Calculated properties

When Mg4NiBi [Immm, #71] is calculated with r2SCAN meta-GGA, the ρλ along the worst axis is 26.4 ×10⁻¹⁶ Ω m².
When a carbon atom occupying an arsenic lattice site in orthorhombic silicon diarsenide (Wyckoff site 4h, x = 0.05, y = 0.89, z = 0.5) is calculated with r²SCAN+rVV10 with HSE06 band edges, the free-to-bound emission linewidth at 300 K (electron capture in charge state 0) is 0.27 eV.
We ran PET-OMAD-S (machine-learned potential) on Nb4VCrC2N4 [Cm] (+1.5% biaxial strain in the (100) plane) and found that its lowest ω_opt(Γ) (< 0 if imaginary) is 162.6 cm-1.
We ran r²SCAN+rVV10 on Sr2CaPd3Bi4 [P-4m2, #115] and found that its Vzz at the Sr nucleus is 2.91 ×10²¹ V/m², its EFG asymmetry parameter η at the Sr site is 0.22, its magnitude of CQ(Sr) is 21.4 MHz, its Sr NQR frequency ν_NQR (highest line) is 3.56 MHz, its Vzz at the Ca nucleus is -0.22 ×10²¹ V/m² and its EFG asymmetry parameter η at the Ca site is 0.00.
We ran the study of a defect in HSE06 (with r²SCAN+rVV10's lattice and size correction) on a manganese atom occupying a gallium lattice site in Ga3AsTe2Se [Cm, #8] and found that its HSE06 defect acceptor level above the VBM is 0.31 eV and its HSE06 ionization energy of the deepest defect level, measured from the nearer band edge is 0.31 eV.
When amorphous In22.2Sn8.9Si5.9O63 is calculated with r2SCAN meta-GGA (remark: a learned potential made the glass), the low-frequency dielectric constant is 12.879.
When Mg3Ga9Al2 [Immm, #71] is calculated with r2SCAN meta-GGA, the ρλ along the worst axis is 14.8 ×10⁻¹⁶ Ω m².
We ran r²SCAN shifted to the HSE06 gap on digallium trisulfide [Imm2, #44] and found that its n(0) is 2.34, its high-frequency dielectric constant ε∞ is 5.48, its optical constant n at 589 nm is 2.45, its birefringence in the long-wavelength limit is 0.053, its birefringence Δn at 589 nm is 0.053 and its direct absorption onset at α = 1 μm⁻¹ is 2.99 eV. Measurements on Ga2S3 (β, monoclinic, Cc) find a size of the birefringence of 0.0239 (single crystal). Measurements on Ga2S3 (γ, F-43m) find an electronic permittivity of 5.8 (298 K, infrared reflectivity).